Simulation summary

| Crystal | Space group | Method | Result |
|---|---|---|---|
| lithium ruthenium hydride (Li4RuH6) | R-3c, No. 167 | DFT-r2SCAN | average volume of lithium atoms by Bader partitioning 3.6 Å^3; average volume of ruthenium atoms by Bader partitioning 18.6 Å^3; average volume of hydrogen atoms by Bader partitioning 10.1 Å^3 |
| ordered AuIn0.5Ga0.5O3 | C2/c, No. 15 | DFT-r2SCAN | average volume of gold atoms by Bader partitioning 16.0 Å^3; average volume of indium atoms by Bader partitioning 12.1 Å^3; average volume of gallium atoms by Bader partitioning 7.5 Å^3; average volume of oxygen atoms by Bader partitioning 11.3 Å^3 |
| Ca3Pd4In7 intermetallic | C2/m, No. 12 | DFT-r2SCAN | average volume of calcium atoms by Bader partitioning 14.7 Å^3; average volume of palladium atoms by Bader partitioning 25.6 Å^3; average volume of indium atoms by Bader partitioning 24.0 Å^3 |
| SrY3Ir8 intermetallic | R3m, No. 160 | DFT-r2SCAN | average volume of strontium atoms by Bader partitioning 15.2 Å^3; average volume of yttrium atoms by Bader partitioning 14.1 Å^3; average volume of iridium atoms by Bader partitioning 20.0 Å^3 |
| TaMo10 | C2/m | DFT-r2SCAN | average volume of tantalum atoms by Bader partitioning 14.8 Å^3; average volume of molybdenum atoms by Bader partitioning 15.9 Å^3 |
| Ag2InBS4 | I-4, No. 82 | DFT-r2SCAN | average volume of silver atoms by Bader partitioning 21.4 Å^3; average volume of indium atoms by Bader partitioning 18.4 Å^3; average volume of boron atoms by Bader partitioning 3.9 Å^3; average volume of sulfur atoms by Bader partitioning 24.2 Å^3 |
| LaZr2 intermetallic | Cmcm, No. 63 | DFT-r2SCAN | average volume of lanthanum atoms by Bader partitioning 29.6 Å^3; average volume of zirconium atoms by Bader partitioning 26.8 Å^3 |
| YbCrPoO6 | P-31c, No. 163 | DFT-r2SCAN | average volume of ytterbium atoms by Bader partitioning 12.8 Å^3; average volume of chromium atoms by Bader partitioning 7.1 Å^3; average volume of polonium atoms by Bader partitioning 12.6 Å^3; average volume of oxygen atoms by Bader partitioning 13.5 Å^3 |
| Ti3Zn2Al2 intermetallic | Cmmm, No. 65 | DFT-r2SCAN | average volume of titanium atoms by Bader partitioning 12.6 Å^3; average volume of zinc atoms by Bader partitioning 17.4 Å^3; average volume of aluminum atoms by Bader partitioning 18.2 Å^3 |
| CsNa2Gd2(BO3)(PO4)2 | Cmcm, No. 63 | DFT-r2SCAN | average volume of cesium atoms by Bader partitioning 38.7 Å^3; average volume of sodium atoms by Bader partitioning 8.6 Å^3; average volume of gadolinium atoms by Bader partitioning 14.5 Å^3; average volume of boron atoms by Bader partitioning 1.6 Å^3; average volume of phosphorus atoms by Bader partitioning 2.8 Å^3; average volume of oxygen atoms by Bader partitioning 17.3 Å^3 |
| Mg3ZnGa intermetallic | C2/m, No. 12 | DFT-r2SCAN | average volume of magnesium atoms by Bader partitioning 7.8 Å^3; average volume of zinc atoms by Bader partitioning 35.5 Å^3; average volume of gallium atoms by Bader partitioning 38.8 Å^3 |
| CaLa3Al8 intermetallic | P3m1, No. 156 | DFT-r2SCAN | average volume of calcium atoms by Bader partitioning 14.5 Å^3; average volume of lanthanum atoms by Bader partitioning 23.8 Å^3; average volume of aluminum atoms by Bader partitioning 22.6 Å^3 |
| Sc2Rh2Ga | Immm | DFT-r2SCAN | average volume of scandium atoms by Bader partitioning 11.2 Å^3; average volume of rhodium atoms by Bader partitioning 23.9 Å^3; average volume of gallium atoms by Bader partitioning 17.0 Å^3 |
| SrPd2GaSn intermetallic | P4/nmm, No. 129 | DFT-r2SCAN | average volume of strontium atoms by Bader partitioning 19.1 Å^3; average volume of palladium atoms by Bader partitioning 23.8 Å^3; average volume of gallium atoms by Bader partitioning 18.1 Å^3; average volume of tin atoms by Bader partitioning 24.0 Å^3 |
| GeF2 | Pnma | r2SCAN+rVV10 | average volume of germanium atoms by Bader partitioning 17.4 Å^3; average volume of fluorine atoms by Bader partitioning 14.4 Å^3 |
| Mg2Ir5GeB2 | P4/mbm | DFT-r2SCAN | average volume of magnesium atoms by Bader partitioning 5.1 Å^3; average volume of iridium atoms by Bader partitioning 19.0 Å^3; average volume of germanium atoms by Bader partitioning 11.3 Å^3; average volume of boron atoms by Bader partitioning 6.4 Å^3 |
| CaScPt2 intermetallic | P4/mmm, No. 123 | DFT-r2SCAN | average volume of calcium atoms by Bader partitioning 12.9 Å^3; average volume of scandium atoms by Bader partitioning 9.9 Å^3; average volume of platinum atoms by Bader partitioning 27.2 Å^3 |
| barium gold germanide (BaAu4Ge12) | Im-3, No. 204 | DFT-r2SCAN | average volume of barium atoms by Bader partitioning 25.0 Å^3; average volume of gold atoms by Bader partitioning 23.1 Å^3; average volume of germanium atoms by Bader partitioning 19.1 Å^3 |
| Sr3Ga2Al4 intermetallic | C2/m, No. 12 | DFT-r2SCAN | average volume of strontium atoms by Bader partitioning 20.5 Å^3; average volume of gallium atoms by Bader partitioning 32.8 Å^3; average volume of aluminum atoms by Bader partitioning 25.9 Å^3 |
| MgNiIn4 intermetallic | Cmcm, No. 63 | DFT-r2SCAN | average volume of magnesium atoms by Bader partitioning 8.6 Å^3; average volume of nickel atoms by Bader partitioning 19.2 Å^3; average volume of indium atoms by Bader partitioning 25.3 Å^3 |
| Cu2ZnAl intermetallic | P4/mmm, No. 123 | DFT-r2SCAN | average volume of copper atoms by Bader partitioning 15.2 Å^3; average volume of zinc atoms by Bader partitioning 12.3 Å^3; average volume of aluminum atoms by Bader partitioning 7.9 Å^3 |
| ordered ScIn1.5Al0.5 | Cmmm, No. 65 | DFT-r2SCAN | average volume of scandium atoms by Bader partitioning 13.0 Å^3; average volume of indium atoms by Bader partitioning 27.1 Å^3; average volume of aluminum atoms by Bader partitioning 20.9 Å^3 |
| lithium actinium osmium oxide (Li2Ac3OsO9) | P-3m1, No. 164 | DFT-r2SCAN | average volume of lithium atoms by Bader partitioning 2.7 Å^3; average volume of actinium atoms by Bader partitioning 20.4 Å^3; average volume of osmium atoms by Bader partitioning 9.1 Å^3; average volume of oxygen atoms by Bader partitioning 12.6 Å^3 |
| lanthanum iron ruthenium silicide (La2FeRuSi2) | P-4m2, No. 115 | DFT-r2SCAN | average volume of lanthanum atoms by Bader partitioning 25.7 Å^3; average volume of iron atoms by Bader partitioning 13.6 Å^3; average volume of ruthenium atoms by Bader partitioning 18.9 Å^3; average volume of silicon atoms by Bader partitioning 20.6 Å^3 |
| HgSc(CO3)2 | P-1, No. 2 | DFT-r2SCAN | average volume of mercury atoms by Bader partitioning 24.0 Å^3; average volume of scandium atoms by Bader partitioning 8.5 Å^3; average volume of carbon atoms by Bader partitioning 2.9 Å^3; average volume of oxygen atoms by Bader partitioning 14.1 Å^3 |
| barium calcium zinc germanide (BaCa2Zn2Ge2) | R-3m, No. 166 | DFT-r2SCAN | average volume of barium atoms by Bader partitioning 30.2 Å^3; average volume of calcium atoms by Bader partitioning 15.2 Å^3; average volume of zinc atoms by Bader partitioning 24.2 Å^3; average volume of germanium atoms by Bader partitioning 33.0 Å^3 |
| Fe3CoPd4 intermetallic | C2/m, No. 12 | DFT-r2SCAN | average volume of iron atoms by Bader partitioning 11.0 Å^3; average volume of cobalt atoms by Bader partitioning 11.4 Å^3; average volume of palladium atoms by Bader partitioning 16.1 Å^3 |
| molybdenum chromium boride (MoCr3B4) | Imm2, No. 44 | DFT-r2SCAN | average volume of molybdenum atoms by Bader partitioning 12.2 Å^3; average volume of chromium atoms by Bader partitioning 8.9 Å^3; average volume of boron atoms by Bader partitioning 8.1 Å^3 |
| Ti2GeC | R-3m, No. 166 | DFT-r2SCAN | average volume of titanium atoms by Bader partitioning 9.3 Å^3; average volume of germanium atoms by Bader partitioning 21.9 Å^3; average volume of carbon atoms by Bader partitioning 13.1 Å^3 |
| CaGaB3O7 | Cmme, No. 67 | DFT-r2SCAN | average volume of calcium atoms by Bader partitioning 12.1 Å^3; average volume of gallium atoms by Bader partitioning 7.0 Å^3; average volume of boron atoms by Bader partitioning 1.2 Å^3; average volume of oxygen atoms by Bader partitioning 11.8 Å^3 |
| LaMgAg2Al2 intermetallic | P-3m1, No. 164 | DFT-r2SCAN | average volume of lanthanum atoms by Bader partitioning 25.1 Å^3; average volume of magnesium atoms by Bader partitioning 6.3 Å^3; average volume of silver atoms by Bader partitioning 30.7 Å^3; average volume of aluminum atoms by Bader partitioning 18.4 Å^3 |
| Zr2Ag3Al2 | Cmmm | DFT-r2SCAN | average volume of zirconium atoms by Bader partitioning 16.5 Å^3; average volume of silver atoms by Bader partitioning 20.6 Å^3; average volume of aluminum atoms by Bader partitioning 17.1 Å^3 |